The (01-1) surface of LuMoO4Br in P-1 (ending in O over Br and Lu, from the bulk band edges) was studied in r2SCAN, where its valence band maximum below the vacuum level equals 7.8 eV.
F on O's site in Li2HPO3·H2O in P21/c (site 4e at 0.26 0.14 0.25) was studied in HSE06, where its (+1/-1) CTL above the VBM equals 4.05 eV and its (+1/-1) CTL below the CBM equals 3.87 eV.
Gd4C2Br3 in Pnma was studied in r2SCAN, where its highest spin moment in any atom-centred sphere equals 7.06 Bohr magnetons and its relative energy of the lowest-lying non-altermagnetic spin structure (lowest altermagnet taken as zero) equals -4.3 meV per magnetic atom.
HfTi2Nb in P4/mmm was studied in r2SCAN, where its absolute value of the nuclear quadrupole coupling constant of titanium equals 3.60 MHz, its highest zero-field quadrupole resonance frequency of the Ti nuclei equals 0.771 MHz, its principal EFG component Vzz at the Nb site equals 4.63 ×10²¹ V/m², its quadrupole asymmetry parameter for niobium equals 0.00, its absolute value of the nuclear quadrupole coupling constant of niobium equals 35.8 MHz and its highest zero-field quadrupole resonance frequency of the Nb nuclei equals 5.97 MHz.
Ag3Se2 in C2/m was studied in r2SCAN, where its average interband ε₂ between 800 and 2500 nm equals 17.
Within optB86b-vdW, Ru7Co in Fm-3m is found to have an average volume per atom of 13 Å³/atom.
RhPt2Au in R-3m was studied in r2SCAN+SOC, where its Au orbital moment for magnetization along the c axis equals 0.009 Bohr magnetons.
Ag2TeSe2 in C2/m was studied in r2SCAN+rVV10 (remark: metallic, and in good metals electrons carry most of the heat), where its B/G ratio equals 5.90, its longitudinal wave speed cL equals 3.29 km s⁻¹, its shear wave velocity equals 1.22 km s⁻¹, its vm equals 1.39 km s⁻¹, its Debye temperature (ΘD) equals 144 K and its minimal lattice thermal conductivity (k_min) equals 0.38 W/m-K.